First-principles data

PBE+U gives Tl₂CrF₅ (No. 63) a volume of the unit cell of 656.0 Å³ and a number of atoms in the cell of 32.
r2SCAN meta-GGA predicts that Cs₂MgF₄ (No. 139) has a volume of the unit cell of 257.5 Å³, a number of formula units Z of 2 and a volume per atom of 18.39 Å³.
r2SCANh predicts that chalcopyrite-type ZnGeP₂ has a volume of the unit cell (Z = 4) of 317.4 Å³ and a volume per atom of 19.84 Å³.
r2SCAN+rVV10 gives K₂UI₈ (No. 12) a volume of the unit cell (Z = 2) of 1065 Å³.
r2SCAN+U predicts that Ba₁₆CrV₇F₄₈ (No. 2) has a volume of the unit cell (72 atoms) of 1236 Å³.
r2SCAN+rVV10 predicts that Sr₂GeS₄ (No. 40) has a volume of the unit cell (28 atoms) of 710.9 Å³ and a volume per atom of 25.39 Å³.
GGA-PBEsol predicts that CuAu-ordered CuAlSe₂ has a volume of the unit cell (Z = 1) of 85.26 Å³.
r2SCAN+U gives Na₂FeRuO₆ (No. 14) a volume of the unit cell (20 atoms) of 214.2 Å³.
PET-MAD-S 1.6 (machine-learned potential) gives TiRu₂Cu (No. 123) a volume of the unit cell (4 atoms) of 54.81 Å³.
r2SCAN+rVV10 predicts that BiTa₂S₄ (No. 155) has a volume of the unit cell (hexagonal axes) of 3038 Å³ and a number of atoms in the cell of 147.
optB86b-vdW predicts that K5LiSbAs (R3m) has a volume of the unit cell (hexagonal axes) of 826.9 Å³ and a number of atoms in the cell of 24.
r2SCAN+rVV10 gives KGaGe₂F₈ (No. 2) a volume of the unit cell (12 atoms) of 178.1 Å³.